Simulation summary

Calculations on Ba2HoTaO6 (I4/m) with r2SCAN meta-GGA yield a static permittivity of 36.3. Measurements on Ba(Ho0.5Ta0.5)O3 (alloy, Fm-3m) find a static permittivity of 39.6 (ceramic, microwave frequency).
With r2SCAN meta-GGA, we obtain for Pt2Rh5Mo (Pbam, No. 55) a mean Bader basin volume (Mo) of 12.0 Å³, a mean Bader basin volume (Rh) of 14.0 Å³ and a mean Bader basin volume (Pt) of 16.2 Å³.
With r2SCAN+rVV10, we obtain for a bilayer with SnS on top of PbFI a binding energy of 13.06 meV/Å², a spacing of 3.602 Å and an interface dipole of 0.141 eV.
With HSE06 hybrid DFT, we obtain for CoNbTi4 (P4/mmm, No. 123) a net moment of 0.16 μB/atom.